* Li4NCl (space group R-3m, #166), holes in the valence band: r²SCAN + spin-orbit coupling peak thermoelectric power factor per relaxation time at 300 K 17 ×10¹⁰ W/(m K² s), peak thermoelectric power factor per relaxation time at 600 K 33 ×10¹⁰ W/(m K² s), peak thermoelectric power factor per relaxation time at 900 K 47 ×10¹⁰ W/(m K² s)
* BeCdSi2P4 (space group I-4, #82), holes in the valence band: r²SCAN + spin-orbit coupling (S²σ/τ)_max at T = 300 K subject to abs(S) ≥ 100 μV/K 15 ×10¹⁰ W/(m K² s)
* Ru2HfSi (space group Fm-3m, #225), holes in the valence band: HSE06 + spin-orbit coupling (S²σ/τ)_max at T = 300 K subject to abs(S) ≥ 100 μV/K 4.2 ×10¹⁰ W/(m K² s)
* cubic CsPbCl3 (space group Pm-3m), electrons: r²SCAN + spin-orbit coupling peak thermoelectric power factor per relaxation time at 300 K 1.7 ×10¹⁰ W/(m K² s), peak thermoelectric power factor per relaxation time at 600 K 4.8 ×10¹⁰ W/(m K² s), peak thermoelectric power factor per relaxation time at 900 K 10 ×10¹⁰ W/(m K² s)
* Sr8CaP6 (space group R-3, #148), holes in the valence band: r²SCAN + spin-orbit coupling (remark: The undoped crystal's own electrons and holes change the coefficient by 10 μV/K or more up to 10¹⁸ per cm³ at 900 K, and the second set's often at heavier doping and lower temperature too. Those values hang on the gap, and on giving electrons and holes the same relaxation time. r2SCAN usually makes a gap too narrow. HSE06 gives these bands a gap of 1.23 eV) peak thermoelectric power factor per relaxation time at 300 K 5.0 ×10¹⁰ W/(m K² s), peak thermoelectric power factor per relaxation time at 600 K 12 ×10¹⁰ W/(m K² s), peak thermoelectric power factor per relaxation time at 900 K 19 ×10¹⁰ W/(m K² s)
* MgSiAsP (space group I212121, #24), holes in the valence band: r²SCAN + spin-orbit coupling (S²σ/τ)_max at T = 300 K subject to abs(S) ≥ 100 μV/K 21 ×10¹⁰ W/(m K² s)
* Cd3ZnS4 (space group P-43m), holes: HSE06 + spin-orbit coupling peak thermoelectric power factor per relaxation time at 300 K 17 ×10¹⁰ W/(m K² s), peak thermoelectric power factor per relaxation time at 600 K 50 ×10¹⁰ W/(m K² s), peak thermoelectric power factor per relaxation time at 900 K 84 ×10¹⁰ W/(m K² s)
* BaCaMgSbP (space group Cmc21, #36), conduction-band electrons: HSE06 + spin-orbit coupling peak thermoelectric power factor per relaxation time at 300 K 3.9 ×10¹⁰ W/(m K² s), peak thermoelectric power factor per relaxation time at 600 K 10 ×10¹⁰ W/(m K² s), peak thermoelectric power factor per relaxation time at 900 K 17 ×10¹⁰ W/(m K² s)
* CuGa3As2Te2 (space group P-4m2, #115), holes in the valence band: HSE06 + spin-orbit coupling peak thermoelectric power factor per relaxation time at 300 K 7.4 ×10¹⁰ W/(m K² s), peak thermoelectric power factor per relaxation time at 600 K 26 ×10¹⁰ W/(m K² s), peak thermoelectric power factor per relaxation time at 900 K 46 ×10¹⁰ W/(m K² s)
* KNbF6 (space group P42/mcm, #132), holes in the valence band: r²SCAN + spin-orbit coupling (remark: The holes are so heavy that they may hop rather than move in bands, which the calculation assumes) peak thermoelectric power factor per relaxation time at 300 K 7.2 ×10¹⁰ W/(m K² s), peak thermoelectric power factor per relaxation time at 900 K 8.3 ×10¹⁰ W/(m K² s)
* MgSnF6 (space group R-3), electrons: HSE06 + spin-orbit coupling peak thermoelectric power factor per relaxation time at 300 K 3.3 ×10¹⁰ W/(m K² s), peak thermoelectric power factor per relaxation time at 600 K 9.2 ×10¹⁰ W/(m K² s), peak thermoelectric power factor per relaxation time at 900 K 16 ×10¹⁰ W/(m K² s)
* Cs2ZrCl6 (space group Fm-3m), electrons: r²SCAN + spin-orbit coupling peak thermoelectric power factor per relaxation time at 300 K 20 ×10¹⁰ W/(m K² s), peak thermoelectric power factor per relaxation time at 600 K 23 ×10¹⁰ W/(m K² s), peak thermoelectric power factor per relaxation time at 900 K 22 ×10¹⁰ W/(m K² s)
* AgRhS2 (space group P21/m, #11), conduction-band electrons: HSE06 + spin-orbit coupling peak thermoelectric power factor per relaxation time at 300 K 14 ×10¹⁰ W/(m K² s), peak thermoelectric power factor per relaxation time at 600 K 40 ×10¹⁰ W/(m K² s), peak thermoelectric power factor per relaxation time at 900 K 71 ×10¹⁰ W/(m K² s)
* BeSiAsP (space group I212121, #24), conduction-band electrons: r²SCAN + spin-orbit coupling peak thermoelectric power factor per relaxation time at 300 K 6.4 ×10¹⁰ W/(m K² s), peak thermoelectric power factor per relaxation time at 600 K 24 ×10¹⁰ W/(m K² s), peak thermoelectric power factor per relaxation time at 900 K 48 ×10¹⁰ W/(m K² s)
* zeta-V2O5, conduction-band electrons: HSE06 + spin-orbit coupling peak thermoelectric power factor per relaxation time at 300 K 8.3 ×10¹⁰ W/(m K² s), peak thermoelectric power factor per relaxation time at 600 K 13 ×10¹⁰ W/(m K² s), peak thermoelectric power factor per relaxation time at 900 K 17 ×10¹⁰ W/(m K² s)
* Mg2HgCdSe4 (space group I-42m, #121), conduction-band electrons: HSE06 + spin-orbit coupling peak thermoelectric power factor per relaxation time at 300 K 1.6 ×10¹⁰ W/(m K² s), peak thermoelectric power factor per relaxation time at 600 K 4.3 ×10¹⁰ W/(m K² s), peak thermoelectric power factor per relaxation time at 900 K 7.8 ×10¹⁰ W/(m K² s)
* C4H5AgN2 (space group P21/c, #14), holes in the valence band: r²SCAN + spin-orbit coupling peak thermoelectric power factor per relaxation time at 300 K 9.4 ×10¹⁰ W/(m K² s), peak thermoelectric power factor per relaxation time at 600 K 13 ×10¹⁰ W/(m K² s), peak thermoelectric power factor per relaxation time at 900 K 13 ×10¹⁰ W/(m K² s)
* celestine (SrSO4) (space group Pnma), electrons: r²SCAN + spin-orbit coupling peak thermoelectric power factor per relaxation time at 300 K 2.9 ×10¹⁰ W/(m K² s), peak thermoelectric power factor per relaxation time at 600 K 8.0 ×10¹⁰ W/(m K² s), peak thermoelectric power factor per relaxation time at 900 K 14 ×10¹⁰ W/(m K² s)